Calculated properties

Compound & Space group & Method & Remark & Pugh's ratio B/G & Speed of sound (longitudinal) [km/s] & Shear-wave speed c$_{s}$ [km/s] & Average sound speed v$_{avg}$ [km/s] & Debye temp. [K] & Minimum lattice thermal conductivity κ$_{min}$ [W/m·K] \\
\hline
PrMgSn & I4/mmm & r2SCAN & metallic, and in good metals electrons carry most of the heat & 1.45 & 4.39 & 2.63 & 2.91 & 286 & 0.58 \\
Ni$_{2}$RhPt & I$\bar{4}$m2 & r2SCAN & metallic, and in good metals electrons carry most of the heat & 2.39 & 5.22 & 2.70 & 3.03 & 385 & 1.1 \\